Calculations on amorphous Ni–Pt–Al (54 at.% Ni, 28 at.% Pt and 18 at.% Al) with DFT (r2SCAN) (remark: a learned potential made the glass; some cells are partly ordered) yield a vibrational contribution to the entropy at room temperature of 3.96 k_B per atom and a ZPE of 34.2 meV atom⁻¹.
Calculations on NiRuPt$_2$ (I4/mmm, no. 139) with DFT (r2SCAN) yield an energy above the convex hull of 86 meV atom⁻¹, an E$_{coh}$ per atom of 5.59 eV atom⁻¹, a total DOS at the Fermi energy of 0.90 per eV per atom, a bare Sommerfeld coefficient of 8.48 mJ/(mol K²), a density of 16.65 g/cm³ and a formation energy with SOC of -0.006 eV atom⁻¹.
With PBEsol+DMFT, we obtain for Sr2Ni4Si3 (I-4m2) a Sommerfeld coefficient of 27.441 mJ/(mol K²).
With DFT (r2SCAN), we obtain for ZrVAg (P4/nmm, no. 129) an energy above the convex hull of 84 meV atom⁻¹, an E$_{coh}$ per atom of 4.41 eV atom⁻¹, a total DOS at the Fermi energy of 0.85 per eV per atom, a bare Sommerfeld coefficient of 6.00 mJ/(mol K²) and a density of 7.65 g/cm³.
With DFT (r2SCAN), we obtain for BaNi3 (R-3m) an energy above the convex hull of 32 meV atom⁻¹, an E$_{coh}$ per atom of 3.98 eV atom⁻¹, a total DOS at the Fermi energy of 0.64 per eV per atom, a bare Sommerfeld coefficient of 6.04 mJ/(mol K²) and a density of 6.77 g/cm³.
Calculations on Mg$_2$SiGeAs$_4$ (I$\bar{4}$, no. 82) with DFT-PBEsol yield an average linear thermal expansion coefficient at room temperature of 3.137 10⁻⁶/K, a heat-capacity-weighted average of the mode Grüneisen parameters at room temperature of 0.354, a C$_p$ at room temperature of 181.52 J/(mol K) and a 298.15 K entropy of 252.32 J/(mol K).
With DFT (r2SCAN), we obtain for BaGeSi (P$\bar{6}$m2, no. 187) an energy above the convex hull of 103 meV atom⁻¹, an E$_{coh}$ per atom of 3.97 eV atom⁻¹, a total DOS at the Fermi energy of 0.54 per eV per atom, a bare Sommerfeld coefficient of 3.81 mJ/(mol K²) and a density of 4.89 g/cm³.
Calculations on NbS (Pm$\bar{3}$m, no. 221) with PBEsol+DMFT yield a Sommerfeld coefficient of 2.624 mJ/(mol K²).